* Pt1 Si1 (#216): SevenNet-l3i5 (machine-learned potential) volume of the conventional unit cell 159.5 Å³, number of formula units Z 4
* Li2TaNbN4 (C2/m): DFT-PBE volume of the conventional unit cell 169.2 Å³, number of formula units Z 2
* anatase TiO2 (I41/amd): vdW-DF-cx volume of the conventional unit cell 136.7 Å³, number of atoms in the cell 12, volume per atom 11.39 Å³
* TiB (Pnma): hybrid DFT (HSE06) volume of the conventional unit cell 83.60 Å³, number of atoms in the cell 8
* monoclinic Y<sub>2</sub>O<sub>3</sub> (#12): MS1 volume of the conventional unit cell (Z = 6) 415.9 Å³
* HfGeO4 (I41/amd): hybrid DFT (HSE06) volume of the conventional unit cell 278.6 Å³, number of formula units Z 4, volume per atom 11.61 Å³
* Cs2 Nb1 Se4 Tl1 (#19): HSEsol volume of the conventional unit cell (Z = 4) 1161 Å³
* N2 O1 Zr2 (#139): WC volume of the conventional unit cell 176.5 Å³, number of atoms in the cell 10, volume per atom 17.65 Å³
* Al1 Ga1 Te3 (#25): hybrid DFT (HSE06) volume of the conventional unit cell (Z = 2) 325.1 Å³
* Bi1 Cl6 Cs2 Tl1 (#14): r2SCAN+rVV10 volume of the conventional unit cell (20 atoms) 667.0 Å³
* PtZnSb (F-43m): DFT (r2SCAN) volume of the conventional unit cell 237.5 Å³, number of atoms in the cell 12
* Hf1 O4 Sn1 (#11): DFT-PBEsol volume of the conventional unit cell 138.3 Å³, number of formula units Z 2
* Ir2 Ta3 Ti3 (#155): DFT (r2SCAN) volume of the conventional unit cell (hexagonal axes) 388.7 Å³, number of atoms in the cell 24
* Ca1 Hf2 Sn4 (#139): DFT (r2SCAN) volume of the conventional unit cell (14 atoms) 339.6 Å³
* AlTaGe (P4/nmm): DFT (r2SCAN) volume of the conventional unit cell 104.9 Å³, number of atoms in the cell 6, volume per atom 17.48 Å³
* N1 W3 (#182): vdW-DF-C09 volume of the conventional unit cell (Z = 2) 105.6 Å³, volume per atom 13.21 Å³